Simulation summary

Formula & Symmetry & Case & Theory & Remark & Result \\
\hline
K2Ti4O9 & C2/m & under 12 GPa & DFT-HSE06 & doubtful & electron effective mass m* 2.29 m_0 \\
ZnFeNpO6 & P-31c & - & r²SCAN+U & - & enthalpy of formation -1.96 eV per atom \\
PdAg4Au4 & I4/mmm & - & DFT-r2SCAN & - & CIE L* 85; CIELAB red-green coordinate a* -2; color parameter b* 14; C* (CIELAB color) 14 \\
TlPuBr5 & C2/c & - & r²SCAN+U & - & average QTAIM atomic volume of Tl 34.4 Å³; average QTAIM atomic volume of Pu 19.5 Å³; average QTAIM atomic volume of Br 40.7 Å³ \\